* Sc2Ti2Cu2O [I4/mmm]: r2SCAN meta-GGA first-step mass gain due to Mg uptake 2.6 %